crystal; space group; case; theory; remark; result; lab value
Ru2CuAl intermetallic; Fm-3m; -; r²SCAN; -; "theoretical density 9.367 g/cm^3; mean NN distance 2.564 Å; a-axis length 5.920 Å; average of the 12 shortest interatomic distances from the Ru site 2.696 Å"; -
W2O3I4; P2/m; -; r2SCAN+U+rVV10; -; theoretical density 6.44 g/cm^3; -
amorphous Si23Se77; -; -; r2SCAN+rVV10; a learned potential made the glass; mass per unit volume 3.57 g/cm^3; -
Sr2Si3; Cmcm; -; r²SCAN; -; theoretical density 3.50 g/cm^3; Sr2Si3 (phase not stated): density = 3.197 g/cm³ (X-ray)
magnesium scandium zirconium nitride (MgSc3ZrN5); Cm; -; r²SCAN; -; "theoretical density 4.67 g/cm^3; energy above the convex hull of competing phases 1 meV atom⁻¹; E_coh 6.29 eV/atom"; -
Mg3Al4C4S; P63/mmc; -; r²SCAN; -; "theoretical density 2.91 g/cm^3; energy above the convex hull of competing phases 60 meV atom⁻¹; E_coh 4.79 eV/atom"; -
Fe-B-P metallic glass (13 at.% B and 8 at.% P, balance Fe); -; -; r²SCAN; a learned potential made the glass; mass per unit volume 7.22 g/cm^3; -
Cs2PtSb2; Cmcm; -; r2SCAN+rVV10; -; "theoretical density 6.10 g/cm^3; energy above the convex hull of competing phases -21 meV atom⁻¹; E_coh 3.26 eV/atom"; -
B2 TiCo; Pm-3m; -; r²SCAN; -; "theoretical density 6.65 g/cm^3; energy above the convex hull of competing phases -78 meV atom⁻¹; E_coh 5.11 eV/atom; DOS at the Fermi level 0.58 per eV per atom"; -
PrPd5Al2 intermetallic; I4/mmm; -; r²SCAN; -; "theoretical density 9.22 g/cm^3; energy above the convex hull of competing phases -25 meV atom⁻¹; DOS at the Fermi level 0.26 per eV per atom"; -
scandium uranium sulfide (ScUS3); Cmcm; -; r²SCAN; -; "theoretical density 5.94 g/cm^3; energy above the convex hull of competing phases -18 meV atom⁻¹; E_coh 5.77 eV/atom"; -
orthorhombic SrPbO3; Pnma; -; r²SCAN; -; "theoretical density 7.70 g/cm^3; energy above the convex hull of competing phases -21 meV atom⁻¹; E_coh 4.53 eV/atom"; density = 7.828 g/cm³ (perovskite, from unit-cell volume)
tin silicide (SnSi9); C2/m; -; r²SCAN; -; "theoretical density 2.89 g/cm^3; energy above the convex hull of competing phases 54 meV atom⁻¹; E_coh 4.47 eV/atom"; -
titanium carbide (Ti9C7); P-31m; -; r²SCAN; -; "theoretical density 4.68 g/cm^3; energy above the convex hull of competing phases 5 meV atom⁻¹; E_coh 6.92 eV/atom; DOS at the Fermi level 0.36 per eV per atom"; -
a-SiCaON (37.5 at.% Si, 3.3 at.% Ca, 21.3 at.% O and 37.9 at.% N); -; -; r2SCAN+rVV10; a learned potential made the glass; "density (d) 2.840 g/cm^3; elastic modulus 166.646 GPa; mean cation coordination number 4.229; bond length (mean) 1.813 Å; energy of formation -1.694 eV/atom"; -
Ge2Se3; P21/c; -; r²SCAN; -; "theoretical density 4.66 g/cm^3; energy above the convex hull of competing phases 41 meV atom⁻¹; E_coh 3.31 eV/atom"; -
CoGeNb2O8; C2/m; -; r2SCAN+U; -; "theoretical density 5.67 g/cm^3; energy above the convex hull of competing phases 46 meV atom⁻¹"; -
CaGe(BO3)2; R-3; -; r²SCAN; -; "theoretical density 3.82 g/cm^3; energy above the convex hull of competing phases 6 meV atom⁻¹; E_coh 6.14 eV/atom"; -
cubic Y2O3; Ia-3; no spin; r2SCAN+rVV10; -; "theoretical density 5.05 g/cm^3; E_coh 7.35 eV/atom"; "Y2O3 (bcc, Ia-3): density = 5.03 g/cm³; Y2O3 (cubic, Ia-3): cohesive energy = 7.27 eV per atom (atomization enthalpy at 298 K, thermochemical cycle)"
a-IGTO (Sn:In:Ga = 38:35:27); -; -; r2SCAN+rVV10; a learned potential made the glass; mass per unit volume 6.45 g/cm^3; -
amorphous zirconium lead barium oxide (Pb/(Zr+Pb+Ba) = 0.37, Ba/(Zr+Pb+Ba) = 0.05); -; -; r2SCAN+rVV10; a learned potential made the glass; "density (d) 6.417 g/cm^3; elastic modulus 62.380 GPa; mean cation coordination number 5.535; bond length (mean) 2.247 Å; energy of formation -2.908 eV/atom"; -
CaAg9Al2; I41/amd; -; r²SCAN; -; "theoretical density 7.89 g/cm^3; energy above the convex hull of competing phases 39 meV atom⁻¹; E_coh 3.03 eV/atom; DOS at the Fermi level 0.29 per eV per atom"; -
Fe14ZnSi; P4/mmm; -; r²SCAN; -; theoretical density 7.76 g/cm^3; -
aluminum tin telluride (AlSnTe3); P-31m; -; r2SCAN+D3(BJ); -; "theoretical density 5.447 g/cm^3; mean NN distance 2.772 Å; a-axis length 7.127 Å; c lattice constant 7.326 Å; average of the 4 shortest interatomic distances from the Sn site 2.754 Å"; -
hafnium titanium boride (HfTiB4); P6/mmm; -; r²SCAN; -; "theoretical density 8.11 g/cm^3; energy above the convex hull of competing phases 12 meV atom⁻¹; E_coh 7.05 eV/atom; DOS at the Fermi level 0.12 per eV per atom"; -
amorphous tantalum hafnium oxide (Hf/(Ta+Hf) = 0.37); -; -; r2SCAN+rVV10; a learned potential made the glass; mass per unit volume 8.13 g/cm^3; -
MgCo3In2 intermetallic; P4/mmm; -; r²SCAN; -; theoretical density 7.82 g/cm^3; -
Ba2Al3Si; Pmm2; -; r²SCAN; -; "theoretical density 3.56 g/cm^3; energy above the convex hull of competing phases 15 meV atom⁻¹; E_coh 3.62 eV/atom; DOS at the Fermi level 0.52 per eV per atom"; -
La2Pd4GaAl3 intermetallic; P-4m2; -; r²SCAN; -; theoretical density 7.20 g/cm^3; -
MoW5Ru2C2N2; C2; -; r²SCAN; -; "theoretical density 14.50 g/cm^3; mean NN distance 2.091 Å; a-axis length 5.900 Å; length of lattice vector b 8.356 Å; c lattice constant 5.900 Å; conventional unit cell angle β 90.93 °"; -
amorphous Si55Ge19Nb15Ga11 oxide; -; -; r2SCAN+rVV10; a learned potential made the glass; "density (d) 3.010 g/cm^3; elastic modulus 55.889 GPa; mean cation coordination number 4.169; bond length (mean) 1.721 Å; energy of formation -2.599 eV/atom"; -
magnesium hafnium carbide (Mg2Hf2C); P-3m1; -; r²SCAN; -; "theoretical density 7.25 g/cm^3; energy above the convex hull of competing phases 13 meV atom⁻¹; E_coh 5.21 eV/atom; DOS at the Fermi level 0.42 per eV per atom"; -